Calculated properties

compound, symmetry, theory, remark, bulk over shear modulus, longitudinal sound speed [km/s], transverse sound speed [km/s], mean sound speed [km/s], Debye temperature [K], minimum lattice thermal conductivity [W/(m K)]
NiGa₂Se₄, P1, r2SCAN, -, 2.24, 3.63, 1.92, 2.14, 222, 0.50
Hf2AgN, Cmcm, r2SCAN, "metallic, and in good metals electrons carry most of the heat", 2.10, 4.54, 2.45, 2.74, 326, 0.84